DFT results

| crystal | symmetry | functional | unit cell volume [Å³] | number of formula units Z |
|---|---|---|---|---|
| VClBr₃ | Pmn2₁ | r2SCAN+D3(BJ) | 321.1 | 2 |